Computed values

We ran r2SCAN+D3(BJ)-ATM on monoclinic PtHfSr2O6 in C2/m (+1.5% biaxial strain in the (001) plane) and found that its mean high-frequency relative permittivity is 5.131 and its n∞ (orientational average) is 2.265.
We ran PBEsol on tetragonal AgSr2LiO4 in P4/mmm (remark: doubtful) and found that its mean high-frequency relative permittivity is 4.792 and its n∞ (orientational average) is 2.189.